DFT results

pectolite (Ca2HNaO9Si3) by r2SCAN → conventional cell volume (32 atoms) 382.7 Å³
Fe3Ti in Fm-3m by r2SCAN → conventional cell volume (Z = 4) 198.9 Å³
NbMoCo8Al2 in P3m1 by SevenNet-l3i5 (machine-learned potential) → conventional cell volume 146.8 Å³, number of formula units Z 1
NbN in P-62m by PBEsol → conventional cell volume (6 atoms) 67.50 Å³
C2Ge3Sn3 in Cm by HSE06 → conventional cell volume 323.1 Å³, number of formula units Z 2, volume per atom 20.19 Å³
Ag3Cu3Pt in Cmcm by PET-OMat-S (machine-learned potential) → conventional cell volume (Z = 4) 417.9 Å³, volume per atom 14.92 Å³
sodium bismuth disulfide in Fdd2 by PET-MAD-S 1.6+D3(BJ) (machine-learned potential) → conventional cell volume 740.0 Å³, number of atoms in the cell 32
karrooite (MgTi2O5) in Cmcm by LDA → conventional cell volume 351.9 Å³, number of formula units Z 4
Cs2AmO2Cl4 in C2/m by r2SCAN+rVV10 → conventional cell volume 509.8 Å³, number of atoms in the cell 18
defect chalcopyrite ZnGa2S4 in I-4 by PBE → conventional cell volume (14 atoms) 302.5 Å³
defect chalcopyrite mercury selenogallate by BEEF-vdW → conventional cell volume 389.1 Å³, number of atoms in the cell 14
layered perovskite O4Sr2V by PET-OMat-S (machine-learned potential) → conventional cell volume (Z = 2) 194.0 Å³, volume per atom 13.85 Å³